| Compound | Symmetry | Case | Theory | Remark | Result |
|---|---|---|---|---|---|
| rhombohedral Zr₄CuC₂N | R3̄m | - | r²SCAN | - | unscreened free-electron (Drude) plasma energy 3.35 eV; smallest principal Drude plasma energy ħω_p 3.27 eV; energy of the lowest-lying plasmon 16.12 eV; solar absorptance of an opaque sample 50 %; luminous transmittance T_lum for a 10 nm thin film 25 %; hyperbolic bandwidth 0.00 eV |
| tetragonal LaMgSn₂ | I4̄2m | - | r2SCAN + spin-orbit coupling | The undoped crystal's own electrons and holes change the coefficient by 10 μV/K or more up to 10²¹ per cm³ at 300 K, up to 10²¹ at 600 K and up to 10²¹ at 900 K, and the second set's often at heavier doping and lower temperature too. Those values hang on the overlap, and on giving electrons and holes the same relaxation time. r2SCAN can close a real gap. HSE06 gives these bands no gap | intrinsic charge-carrier density (ni, 300 K) 3.4e+20 per cm³; intrinsic charge-carrier density (ni, 600 K) 4.1e+20 per cm³; intrinsic charge-carrier density (ni, 900 K) 5.1e+20 per cm³ |
| triclinic Ba₂Sn₃Bi₄ | P1̄ | - | r2SCAN+rVV10 | - | Ba 5d projected DOS at the Fermi level (states/eV per Ba atom) 0.23; Sn 5s projected DOS at the Fermi level (states/eV per Sn atom) 0.054; Sn 5p projected DOS at the Fermi level (states/eV per Sn atom) 0.27; Bi 6s projected DOS at the Fermi level (states/eV per Bi atom) 0.028; Bi 6p projected DOS at the Fermi level (states/eV per Bi atom) 0.65 |
| (101̄0) trigonal Pt₂In₃ surface | P3̄m1 | terminated by half a layer of In over PtIn | r²SCAN | - | surface energy γ 1.0 J/m2 |